Compound	Space group	Case	Functional	Result
C4H4Cl2HgN2O	P21/c	under 1.5 GPa pressure	rVV10	me* 1.71 m_e
CaAg3Li4F12	Im-3	-	DFT (r2SCAN)	EFG tensor eigenvalue Vzz for Ca 0.00 ×10²¹ V/m²; EFG tensor eigenvalue Vzz for F 8.80 ×10²¹ V/m²; quadrupole asymmetry parameter for fluorine 0.05